First-principles data

- Sr2ZnBiN (space group #11): r2SCAN+rVV10 molar heat capacity at constant volume at 50 K 49.0 J/(mol K), molar heat capacity at constant volume at 100 K 85.0 J/(mol K), molar heat capacity at constant volume at 200 K 108.0 J/(mol K), molar heat capacity at constant volume at 298 K 115.5 J/(mol K), molar heat capacity at constant volume at 600 K 122.0 J/(mol K), molar heat capacity at constant volume at 1000 K 123.5 J/(mol K)
- CoSc$_{2}$As (space group Amm2, no. 38), -2.4% biaxial strain in the (010) plane: PBEsol+DMFT Sommerfeld parameter γ 11.360 mJ/(mol K²)
- Ni$_{8}$Ge$_{2}$As (space group C2/m, no. 12): r2SCAN ΔE$_{hull}$ 73 meV per atom, cohesive energy 4.52 eV/atom, DOS at E$_{F}$ 0.58 per eV per atom, unenhanced Sommerfeld coefficient γ 15.0 mJ/(mol K²), mass density 9.01 g/cm3
- AuV$_{4}$C$_{2}$S (space group P-6m2, no. 187): r2SCAN ΔE$_{hull}$ 87 meV per atom, cohesive energy 5.68 eV/atom, DOS at E$_{F}$ 0.73 per eV per atom, unenhanced Sommerfeld coefficient γ 13.76 mJ/(mol K²), mass density 8.03 g/cm3, formation energy per atom including spin-orbit coupling -0.648 eV/atom
- Ag$_{2}$CuPd (space group P4/mmm, no. 123): r2SCAN ΔE$_{hull}$ 70 meV per atom, cohesive energy 3.45 eV/atom, DOS at E$_{F}$ 0.33 per eV per atom, unenhanced Sommerfeld coefficient γ 3.08 mJ/(mol K²), mass density 10.5 g/cm3
- Ba4TeI4 (space group C2/m): r2SCAN+rVV10 ΔE$_{hull}$ 29 meV per atom, cohesive energy 3.77 eV/atom, DOS at E$_{F}$ 0.45 per eV per atom, unenhanced Sommerfeld coefficient γ 9.54 mJ/(mol K²), mass density 4.86 g/cm3, formation energy per atom including spin-orbit coupling -1.839 eV/atom
- Ca$_{5}$Sr$_{3}$ (space group R-3m, no. 166): r2SCAN ΔE$_{hull}$ 20 meV per atom, cohesive energy 1.96 eV/atom, DOS at E$_{F}$ 0.74 per eV per atom, unenhanced Sommerfeld coefficient γ 13.92 mJ/(mol K²), mass density 2.00 g/cm3
- Ag2BeGeO4 (space group I-4): r2SCAN molar heat capacity at constant volume at 50 K 43.2 J/(mol K), molar heat capacity at constant volume at 100 K 76.8 J/(mol K), molar heat capacity at constant volume at 200 K 121.6 J/(mol K), molar heat capacity at constant volume at 298 K 149.6 J/(mol K), molar heat capacity at constant volume at 600 K 182.4 J/(mol K), molar heat capacity at constant volume at 1000 K 192.8 J/(mol K)
- BiMgO(PO4) (space group P21/c): r2SCAN 50 K vibrational entropy 12.0 J/(mol K), 100 K vibrational entropy 40.0 J/(mol K), 200 K vibrational entropy 98.4 J/(mol K), 298 K vibrational entropy 148.0 J/(mol K), 600 K vibrational entropy 260.0 J/(mol K), 1000 K vibrational entropy 354.4 J/(mol K)
- CuIn2S4 (space group Fd-3m): r2SCAN ΔE$_{hull}$ 66 meV per atom, cohesive energy 3.51 eV/atom, DOS at E$_{F}$ 0.63 per eV per atom, unenhanced Sommerfeld coefficient γ 10.36 mJ/(mol K²), mass density 4.81 g/cm3
- MoTaB$_{2}$ (space group Amm2, no. 38): a learned potential, quasi-harmonic to first order, at constant pressure, without any electrons' part, on a structure that the potential relaxed and DFT didn't C$_{p}$ at 300 K (MLIP) 74.8 J/(mol K)
- Ba$_{7}$Cl$_{2}$F$_{12}$ (space group P-6, no. 174): r2SCAN, quasi-harmonic to first order, at constant pressure, with the electrons' part, if any r2SCAN-calculated heat capacity Cp at 300 K 510 J/(mol K)
- Al$_{2}$CoHf (space group Cmcm, no. 63): PBEsol+DMFT Sommerfeld parameter γ 5.388 mJ/(mol K²)
- PdCa$_{2}$Na$_{3}$O$_{6}$ (space group C2/m, no. 12): r2SCAN ΔE$_{hull}$ 48 meV per atom, cohesive energy 4.23 eV/atom, DOS at E$_{F}$ 0.51 per eV per atom, unenhanced Sommerfeld coefficient γ 14.3 mJ/(mol K²), mass density 3.88 g/cm3
- V3Mo2Ru (space group P4/mmm): PBEsol+DMFT Sommerfeld parameter γ 11.940 mJ/(mol K²)
- Ti$_{3}$Zr$_{3}$Ge$_{2}$P (space group P-62m, no. 189): PBEsol+DMFT Sommerfeld parameter γ 6.831 mJ/(mol K²)
- A15 V$_{3}$Si, +2.25% shear strain between [110] and [001]: PBEsol+DMFT Sommerfeld parameter γ 23.472 mJ/(mol K²) [measured: unstrained V3Si (A15, Pm-3n): Sommerfeld coefficient = 52.8 mJ/(mol K²)]
- Sr2Pd3Zn5 (space group Ibam): r2SCAN ΔE$_{hull}$ 39 meV per atom, cohesive energy 2.82 eV/atom, DOS at E$_{F}$ 0.42 per eV per atom, unenhanced Sommerfeld coefficient γ 9.9 mJ/(mol K²), mass density 6.86 g/cm3
- C$_{6}$H$_{4}$Cl$_{2}$N$_{2}$NiS (space group Pmma, no. 51): r2SCAN+rVV10 50 K vibrational entropy 21 J/(mol K), 100 K vibrational entropy 66 J/(mol K), 200 K vibrational entropy 149 J/(mol K), 298 K vibrational entropy 218 J/(mol K), 600 K vibrational entropy 386 J/(mol K), 1000 K vibrational entropy 544 J/(mol K)
- Al$_{3}$Nb$_{4}$ (space group P6/mmm, no. 191): PBEsol+DMFT Sommerfeld parameter γ 18.060 mJ/(mol K²)
- Sn$_{2}$Al$_{2}$Au$_{7}$ (space group P-1, no. 2): r2SCAN ΔE$_{hull}$ 62 meV per atom, cohesive energy 3.59 eV/atom, DOS at E$_{F}$ 0.32 per eV per atom, unenhanced Sommerfeld coefficient γ 8.1 mJ/(mol K²), mass density 12.92 g/cm3, formation energy per atom including spin-orbit coupling -0.173 eV/atom
- Sn$_{4}$Zn$_{3}$CuSr$_{2}$ (space group P-4m2, no. 115): r2SCAN ΔE$_{hull}$ 28 meV per atom, cohesive energy 2.87 eV/atom, DOS at E$_{F}$ 0.29 per eV per atom, unenhanced Sommerfeld coefficient γ 6.9 mJ/(mol K²), mass density 6.35 g/cm3, formation energy per atom including spin-orbit coupling -0.381 eV/atom
- Ni$_{3}$Sn$_{4}$ alloyed with Pt at 1 of 9 Ni positions and In at 1 of 12 Sn positions: r2SCAN volume change relative to the constituent elements -11.4 %, energy of formation ΔE$_{f}$ -0.281 eV/atom, energy above competing phases 0.016 eV/atom
- PdZn$_{2}$O$_{4}$ (space group Imma, no. 74): r2SCAN 50 K vibrational entropy 7.7 J/(mol K), 100 K vibrational entropy 31.5 J/(mol K), 200 K vibrational entropy 85.4 J/(mol K), 298 K vibrational entropy 133.0 J/(mol K), 600 K vibrational entropy 238.0 J/(mol K), 1000 K vibrational entropy 323.4 J/(mol K)